Calculated properties

Q: What does r2SCAN give for tetragonal V₄WFe₅ (P4/mmm, #123)?
A: The states at the Fermi level per eV per atom of its element (V 3d) is 0.85, the states at the Fermi level per eV per atom of its element (W 5d) is 0.73 and the states at the Fermi level per eV per atom of its element (Fe 3d) is 0.48.

Q: What does r2SCAN give for orthorhombic Ba₂SrO₃ (Fddd, #70) (evaluated at temperature T = 300 K)?
A: The lattice thermal conductivity within one 100 nm grain (a) is 1.8 W/(m K), the lattice thermal conductivity within one 100 nm grain (b) is 1.7 W/(m K) and the lattice thermal conductivity within one 100 nm grain (c) is 1.5 W/(m K).

Q: What does r2SCAN give for tetragonal CaRh₂P₂ (I4/mmm, #139)?
A: The volume is 16 Å³/atom.

Task: estimate the r²SCAN with HSE06 band edges result for interstitial Cu in BiCu3S3 (P212121) (in the growth that favours it most).
Answer: formation energy with Fermi level at valence band top (charge +1) -0.08 eV, formation energy with Fermi level at valence band top (charge 0) 1.14 eV and formation energy with Fermi level at valence band top (charge -1) 2.55 eV